DFT results

r2SCAN with HSE06 band edges gives Na on Ca's site in cotunnite-type CaH2 (Pnma) a (+/-) thermodynamic transition level above the valence band edge of 1.39 eV and a (+/-) thermodynamic transition level below the conduction band edge of 2.66 eV.

HSE06 gives N_S in CsCuS4 (P212121) (site 4a: 0.15 0.36 0.85) a (+/0) thermodynamic transition level above the valence band edge of 0.49 eV, a (+/0) thermodynamic transition level below the conduction band edge of 2.35 eV, a (0/-) thermodynamic transition level above the valence band edge of 1.68 eV and a (0/-) thermodynamic transition level below the conduction band edge of 1.17 eV.

HSE06 predicts that O_P in BaSi2P2 (P42mc) has a (+/-) thermodynamic transition level above the valence band edge of 1.15 eV and a (+/-) thermodynamic transition level below the conduction band edge of 0.19 eV.

r2SCAN with HSE06 band edges predicts that F_O in Pb(OH)I (Pnma) has a (+/-) thermodynamic transition level above the valence band edge of 2.35 eV and a (+/-) thermodynamic transition level below the conduction band edge of 1.34 eV.